r2SCAN+rVV10 predicts that MgIn2Te3 in Cmcm, #63 has a net magnetization of 0.00 μB per atom. DFT-r2SCAN predicts that Li3NdSb2 in P-3m1, #164 (remark: 4f moments left out) has a net magnetization of 0.00 μB per atom. DFT-r2SCAN gives MnFeSn4 in P4/m, #83 a net magnetization of 0.00 μB per atom. r2SCAN+rVV10 gives NaCN in Imm2, #44 a net magnetization of 0.00 μB per atom. DFT-r2SCAN gives CrVTe2I in Pnma, #62 a net magnetization of 1.20 μB per atom. DFT-HSE06 gives CaYCuS3 in Cmcm, #63 a net magnetization of 0.00 μB per atom. r2SCAN+rVV10 gives SrPdAs2 in Cmcm, #63 a net magnetization of 0.00 μB per atom. DFT-PBE gives YbAg3 in I4/mmm, #139 a net magnetization of 0.00 μB per atom. DFT-r2SCAN gives Cs4Ni3PtO8 in Cm, #8 (remark: the magnetic order is undecided) a net magnetization of 0.00 μB per atom. DFT-r2SCAN predicts that BaSrGeO4 in Pnma has a net magnetization of 0.00 μB per atom. HSEsol gives Mg2PoTe in I-42d, #122 a net magnetization of 0.00 μB per atom. DFT-r2SCAN gives CaAgI3 in P-3m1 a net magnetization of 0.00 μB per atom.